Computed values

crystal & space group & functional & result \\
\hline
Bi$_2$SO$_6$ & C2/c & DFT-r2SCAN & unit cell volume 472.2 Å³; number of atoms in the cell 36; volume per atom 13.12 Å³ \\
Sn$_2$BiNaO$_6$ & P4mm & MACE-MPA-0 (machine-learned potential) & cell volume 148.7 Å³; number of formula units Z 1 \\
Cr$_3$MgO$_6$ & R3 & DFT-r2SCAN & conventional cell volume (hexagonal axes, Z = 3) 288.6 Å³ \\
Ba4SrO4 & I4/m & DFT-r2SCAN & unit cell volume 428.4 Å³; number of formula units Z 2; volume per atom 23.80 Å³ \\
Nb$_6$CN$_2$ & P-3m1 & MACE-MPA-0 (machine-learned potential) & unit cell volume 124.0 Å³; number of atoms in the cell 9 \\
CuAu & I4$_1$/amd & EAM (force field) & volume of the conventional unit cell 113.0 Å³; number of atoms in the cell 8 \\
ordered Mg$_{0.4}$Cd$_{0.6}$O & I-4m2 & DFT-PBEsol & unit cell volume 288.0 Å³; number of atoms in the cell 20 \\
AgAu2Al2 & P-1 & DFT-r2SCAN & unit cell volume 169.1 Å³; number of formula units Z 2 \\